First-principles data

Crystal, Space group, Case, Theory, Result
As1 Se2 Ti2, "R-3m, #166", -, r2SCAN+rVV10, formation energy relative to the convex hull 29 meV atom⁻¹; atomization energy per atom 4.85 eV per atom; Fermi-level density of states 0.50 per eV per atom; γ_band 5.85 mJ/(mol K²); volumetric mass density 5.43 g/cm³
Ca1 Co1 Sb2, -, "(101) thin film, about 8 Å thick, orientation given in the ordered crystal's axes, with phosphorus in place of the outermost antimony", PBEsol+DMFT, Sommerfeld coefficient γ 10.144 mJ/(mol K²)